DFT results

- PtSeS (Pm, No. 6), Pm chemical order, 46% hetero-pairs: DFT-LDA (remark: doubtful: it includes the strain energy of another functional's geometry) energy per atom referenced to the P2/m-ordered phase with 67% unlike pairs 9.662 meV atom⁻¹